Computed values

crystal	space group	system	method	remark	result	measured
LuO2	Immm	-	HSE06+BSE	doubtful	binding energy of the lowest direct exciton 2.138 eV; refractive index at 589 nm with excitons 2.016	-
titanium(III) oxyfluoride (TiOF)	P21/c, no. 14	-	r²SCAN+rVV10	-	volume 11.4 Å³/atom	-
Ag3Co	I4/mmm, no. 139	-	r²SCAN	not the ground state	volume 16.0 Å³/atom	-
film of monoclinic ScNbO4(110) on cubic LiAlGe(110)	-	-	r²SCAN+rVV10	-	work of separation 0.995 J/m²; shortest distance across 1.78 Å; interface dipole -0.648 eV	-
titanium difluoride (TiF2)	R3m, no. 160	-	PBEsol+DMFT	-	largest lasting moment of a d shell in the paramagnet 0.000 μB; largest instantaneous moment of a d shell 1.418 μB	-
Mg15Zr	P-6m2, no. 187	-	r²SCAN	-	permittivity at 633 nm (ε1) -25; permittivity at 633 nm (ε2) 18	-
Ba2GaSbO6	Fm-3m, no. 225	-	r²SCAN	without LO-TO splitting	top optical phonon 720 cm-1	-
Sr2CuSbS5	Cmc21	-	r²SCAN shifted to the HSE06 gap	-	computed onset above band gap 0.10 eV; onset of direct absorption at 10 per μm 0.57 eV; direct absorption at 589 nm 23 per μm; efficiency of an ideal solar cell 0.5 μm thick by direct absorption 9.8 %	-
GeSi3O8	P3221, no. 154	-	r²SCAN	-	rms displacement at 298 K (Ge, c) 0.071 Å; rms displacement at 298 K (Ge, perpendicular to c) 0.079 Å; rms displacement at 298 K (Si, c) 0.072 Å; rms displacement at 298 K (Si, perpendicular to c) 0.078 Å; rms displacement at 298 K (O, c) 0.101 Å; rms displacement at 298 K (O, perpendicular to c) 0.106 Å	-
Fe2RhAl3	C2/m	-	r²SCAN	-	shear modulus 80 GPa; Young's modulus 202 GPa	-
TiV3Mo3	P-1	-	r²SCAN	-	shear modulus 61.6 GPa; Young's modulus 167 GPa; Poisson ratio 0.36; density 7.88 g/cm³; hydrostatic bulk modulus 192 GPa; universal anisotropy index 0.69	-
strontium zirconate (SrZrO3)	P4/mbm, no. 127	-	r²SCAN	-	energy above hull 17 meV/atom; cohesive energy 6.78 eV/atom; density 5.40 g/cm³	SrZrO3 (Pnma): density 5.48 g/cm³
Cs2Tl3NpO6	C2/m, no. 12	-	HSE	-	computed band gap 2.40 eV	-
RbK4LiAs2	R-3m	-	GGA-PBEsol	-	energy of formation -0.37 eV/atom	-
Sc2AuAl3	Pmm2	-	AM05	-	density of states within about 0.2 eV of the Fermi level 0.582 states/eV per atom	-
BaSnGeO5	C2/c, no. 15	holes	HSE06+SOC	-	highest power factor over relaxation time (300 K) 13 ×10¹⁰ W/(m K² s); highest power factor over relaxation time (600 K) 19 ×10¹⁰ W/(m K² s); highest power factor over relaxation time (900 K) 20 ×10¹⁰ W/(m K² s)	-
SrTiNiAs2	I-4m2, no. 119	-	SCAN+rVV10	-	density of states within about 0.2 eV of the Fermi level 0.175 states/eV per atom	-
AlAs0.969N0.031	F-43m, no. 216	statistically disordered mixed crystal	HSE	-	computed band gap 2.02 eV	-
Li3TaO4	Pmn21	-	r²SCAN	-	shear modulus 31.0 GPa; Young's modulus 80.0 GPa; Poisson ratio 0.29; density 4.94 g/cm³; hydrostatic bulk modulus 60.2 GPa; universal anisotropy index 1.1	-
AlSbSe3	Cmc21, no. 36	-	HSE	-	computed least direct gap 2.15 eV; computed band gap with spin-orbit coupling 1.86 eV; computed least direct gap with spin-orbit coupling 2.04 eV	-
Zn2In2As2SeS	Pm	1 + 1 superlattice	r²SCAN	-	hole mass (harmonic mean over directions) 0.143 m_e	-
2D heterostructure ZrSSe/ZrSe2	-	-	r²SCAN+rVV10 with HSE06 band edges	this method failed a lab check: barrier for holes	hole barrier from the lower sheet into the upper 0.334 eV	-
Y4Ni3Ag	Pmm2, no. 25	-	r²SCAN	-	elastic constant (C11) 95.4 GPa; elastic constant (C12) 68.7 GPa; elastic constant (C13) 57.4 GPa; elastic constant (C22) 105 GPa; elastic constant (C23) 75.5 GPa; elastic constant (C33) 104 GPa	-
Cu2Co2PtNi	P4/mmm, no. 123	biaxial ε∥ = +0.5%, (001) plane	EAM (force field)	-	lowest optical phonon at the zone centre (negative if imaginary) 77.89 cm⁻¹	-
magnesium orthosilicate (Mg2SiO4)	Cmc21, no. 36	at T = 300 K	r²SCAN	-	cubic forces at classical thermal displacements percent of harmonic 11; four phonon percent of heat carrying phonons scattering 9; tunnelling percent of conductivity 8	-
Sc2Pt	P-62m, no. 189	-	r²SCAN	-	plasma frequency 2.25 eV; rms Fermi velocity 2.02 ×10⁵ m/s; resistivity times mean free path 23.1 ×10⁻¹⁶ Ω m²; lowest plasma frequency 1.67 eV; highest plasma frequency 3.11 eV; resistivity times mean free path along best axis 15.4 ×10⁻¹⁶ Ω m²	-
Y4Ir7Sn6	Im-3m	-	r²SCAN	-	wavelength (dip in reflectance) 470 nm; reflectance (dip in reflectance) 48 %	-
Ba3CaSe4	Cmmm, no. 65	-	r²SCAN+rVV10 shifted to the HSE06 gap	-	refractive index at 589 nm (along a) 2.35; refractive index at 589 nm (along b) 2.35; refractive index at 589 nm (along c) 2.34	-
Cu(001) coating on VB(101)	-	-	r²SCAN+rVV10	-	work of separation 3.43 J/m²; work of adhesion (at most twice the metal's surface energy) 3.43 J/m²; contact angle 46 degrees; spacing 1.41 Å	-
Ag2VPO6	C2/m, no. 12	under biaxial strain of +2% in the (100) plane, other dimensions fixed	RS-DDH	-	computed smallest direct gap 3.898 eV	-
Sr2CaI6	C2/m	sheet, 2 layers	HSE06+D3	-	computed smallest direct gap 5.045 eV	-
lithium manganese phosphate (LiMnPO4)	Cmcm, no. 63	-	r²SCAN+U	-	shear modulus 53 GPa; Young's modulus 138 GPa	-